First-principles data

With PET-MAD-S 1.6 (machine-learned potential), we obtain for trigonal Hg6SSeTe4 (#156) a unit cell volume (12 atoms) of 395.7 Å³.

Calculations on IrGa4Al (I4/mcm) with DFT-HSE06 yield a unit cell volume (24 atoms) of 400.5 Å³.

Calculations on orthorhombic Fe2Pt2PdNi3 (#25) with EAM (force field) yield a unit cell volume of 98.73 Å³ and a number of formula units Z of 1.

Calculations on tetragonal nickel oxide (#131) with WC yield a unit cell volume of 38.29 Å³ and a number of atoms in the cell of 4.

Calculations on monoclinic In8As5Sb3 (#8) with vdW-DF-cx yield a unit cell volume of 1002 Å³ and a number of formula units Z of 2.

With DFT-r2SCAN, we obtain for orthorhombic CsAgCrTe2 (#66) a unit cell volume of 649.6 Å³ and a number of formula units Z of 4.

Calculations on V8Au (I4/mmm) with DFT-r2SCAN yield a unit cell volume (18 atoms) of 245.7 Å³ and a volume per atom of 13.65 Å³.

With DFT-PBEsol, we obtain for orthorhombic W2Ag (#69) a unit cell volume of 192.3 Å³ and a number of atoms in the cell of 12.